Compound	Symmetry	Functional	Site magnetic moment (max.) [μ_B]	Saturation magnetic polarisation Js [T]	Absolute spin polarisation at the Fermi level [%]	E(lowest non-FM order) − E(FM) [meV per magnetic atom]
manganese aluminum germanide (Mn2AlGe2)	Cmce, orthorhombic	r²SCAN	2.76	0.81	30	10